H (Pa-3)
functional: vdW-DF
volume of the unit cell (8 atoms): 95.36 Å³
volume per atom: 11.92 Å³